{"compound": "orthorhombic Na2Pd3O4", "space_group": "Immm", "system": "neutral vacancy on the O sublattice (VO), 36-atom host supercell, chemical potentials taken from the elemental phases", "method": "DFT-LDA", "remark": "doubtful: it includes the strain energy of another functional's geometry", "defect formation enthalpy ΔH_f [eV]": 3.59}
{"compound": "Ta4V2Ga3C3", "space_group": "C2/c", "method": "r²SCAN", "avg. Bader charge (Ta) [e]": 1.38, "avg. Bader charge (V) [e]": 1.20, "avg. Bader charge (Ga) [e]": -0.69, "avg. Bader charge (C) [e]": -1.95}
{"compound": "triclinic Ca3LaCr2Ti2O12", "space_group": "P1", "method": "r²SCAN", "net magnetic moment μ [Bohr magnetons per atom]": 0.00}
{"compound": "Li2SiF6", "space_group": "P321", "method": "r²SCAN", "F_vib(50 K) [meV atom⁻¹]": 71, "F_vib(100 K) [meV atom⁻¹]": 70, "F_vib(200 K) [meV atom⁻¹]": 62, "F_vib(298 K) [meV atom⁻¹]": 47, "F_vib(600 K) [meV atom⁻¹]": -33, "F_vib(1000 K) [meV atom⁻¹]": -193}
{"compound": "hexagonal VMo3Ru4", "space_group": "P-6m2", "method": "HSE", "remark": "doubtful", "ΔE_f [eV atom⁻¹]": 0.05}
{"compound": "glassy Sb2Se3", "method": "r2SCAN with HSE06's shift", "remark": "a learned potential made the glass; this method failed a lab check: Tauc gap, between like materials", "calculated Tauc band gap [eV]": 1.425}
{"compound": "trigonal ordered Ba0.75Ca0.25Al2O4", "space_group": "P-31m", "method": "HSE", "calculated E_gap [eV]": 6.16}
{"compound": "tetragonal Ni6O5", "space_group": "P4/mmm", "method": "r²SCAN", "net magnetic moment μ [Bohr magnetons per atom]": 0.00}
{"compound": "orthorhombic KGa(SeO3)2", "space_group": "Pnma", "system": "T/K = 300", "method": "r²SCAN", "50% quantile of the κ_L-weighted phonon frequency distribution [cm-1]": 59, "90% quantile of the κ_L-weighted phonon frequency distribution [cm-1]": 158}
{"compound": "Hg4Se3Te", "space_group": "Amm2", "method": "r²SCAN", "theoretical density [g/cm³]": 7.809, "average distance from each atom to its closest neighbor [Å]": 2.697, "unit-cell parameter a [Å]": 4.443, "b-axis lattice constant [Å]": 8.891, "length of lattice vector c [Å]": 12.56, "average distance between Se and its 4 nearest neighbours [Å]": 2.696}
{"compound": "trigonal RbGaSiO4", "space_group": "P31c", "method": "r²SCAN", "energy offset between the first and second valence bands [eV]": 0.00}
{"compound": "cubic Ni2AuGa", "space_group": "Fm-3m", "method": "BEEF-vdW", "lowest ω_opt(Γ) (< 0 if imaginary) [cm-1]": 142.3}
{"compound": "rhombohedral SnTa3(PO4)6", "space_group": "R3", "method": "r²SCAN", "magnetization [T]": 0.024}
{"compound": "CsNdO2", "space_group": "P63/mmc", "method": "r²SCAN", "ΔE_f [eV atom⁻¹]": -2.77}
{"compound": "PtSnTe", "space_group": "Pca21", "method": "HSE06 with spin–orbit coupling", "undoped conductivity σ along lattice vector c divided by scattering time τ at 300 K [×10¹⁸ per Ω m s]": 0.059, "undoped conductivity σ along lattice vector c divided by scattering time τ at 600 K [×10¹⁸ per Ω m s]": 1.0, "undoped conductivity σ along lattice vector c divided by scattering time τ at 900 K [×10¹⁸ per Ω m s]": 3.5}
{"compound": "monoclinic GeB2Se5", "space_group": "C2", "method": "r2SCAN+rVV10", "net magnetic moment μ [Bohr magnetons per atom]": 0.00}
{"compound": "rhombohedral SrGa2Br6", "space_group": "R3", "method": "r2SCAN+rVV10", "shortest Ga–Ga bond length [Å]": 2.38, "Ga–Br nearest-neighbor distance [Å]": 2.39, "Sr–Br nearest-neighbor distance [Å]": 3.09}
{"compound": "orthorhombic ZnPd2AuO6", "space_group": "Cmmm", "method": "r²SCAN", "worst-axis ρ_0λ [×10⁻¹⁶ Ω m²]": 396}
{"compound": "monoclinic CsNiNbO2F4", "space_group": "C2", "method": "HSE", "magnitude of the largest Ni magnetic moment within atomic spheres [Bohr magnetons]": 1.75}
{"compound": "Rb2Zr3OF12", "space_group": "R-3m", "method": "r²SCAN", "mean on-site force constant Φ_ii of Rb [N/m]": 43, "mean on-site force constant Φ_ii of Zr [N/m]": 424, "mean on-site force constant Φ_ii of O [N/m]": 268, "mean on-site force constant Φ_ii of F [N/m]": 122}
{"compound": "hexagonal V6Ga2P", "space_group": "P-62m", "method": "r²SCAN", "avg. Bader charge (V) [e]": 0.68, "avg. Bader charge (Ga) [e]": -1.08, "avg. Bader charge (P) [e]": -1.90}
{"compound": "monoclinic Ti2Nb3C", "space_group": "C2", "method": "r²SCAN", "average volume per atom [Å³ per atom]": 15.5}
{"compound": "monoclinic ZrSnO4", "space_group": "C2/c", "method": "HSE", "calculated E_gap [eV]": 5.08}
{"compound": "Fd-3m Ge(110) on P-4m2 InGaP2(112) [zincblende (110)], fit 2", "method": "r2SCAN+rVV10 with dielectric-dependent hybrid r2SCAN band edges", "remark": "not checked against measurements", "valence band step from InGaP2 to Ge [eV]": 0.96, "conduction band step from InGaP2 to Ge [eV]": -0.32}